- Co1 Fe3 Ni4 Pt4 (space group #25): GGA-PBEsol unit cell volume (12 atoms) 148.4 Å³
- Al2 Ba1 O6 Zr1 (space group #11): MACE-MPA-0 (machine-learned potential) unit cell volume 294.4 Å³, number of atoms in the cell 20, volume per atom 14.72 Å³
- Ba2 P1 Sb1 Sn1 (space group #11): r²SCAN unit cell volume 381.4 Å³, number of formula units Z 2
- C3 Nb1 Ta1 W1 (space group #156): MACE-MPA-0 (machine-learned potential) unit cell volume (6 atoms) 66.24 Å³
- Mo1 Re1 S4 (space group #187): rev-vdW-DF2 unit cell volume (6 atoms) 107.8 Å³
- Al4 Au1 Fe3 (space group #123): r²SCAN unit cell volume (8 atoms) 105.0 Å³
- N2 Nb1 V1 (space group #189): PET-OMAD-S (machine-learned potential) unit cell volume 115.1 Å³, number of atoms in the cell 12
- Al1 C1 La1 Ti2 (space group #123): SCAN+rVV10 unit cell volume (5 atoms) 94.05 Å³